Calculated properties

r2SCAN+rVV10 gives PtInTe4 in C2/m, No. 12 a ρλ along the worst axis of 27.0 ×10⁻¹⁶ Ω m².

r2SCAN with HSE06 band edges gives Co_Mg in CaMgSi in Pnma, No. 62 a number of singly occupied orbitals in the 0 charge state of 3 and a number of singly occupied orbitals in the -1 charge state of 2.

vdW-DF-cx predicts that SbTeSe3 in P-1, No. 2 has a total magnetic moment per atom of 0.00 Bohr magnetons per atom.

HSE06 gives beta-cristobalite AlPO4 in F-43m a theoretical direct gap Eg,dir of 7.164 eV.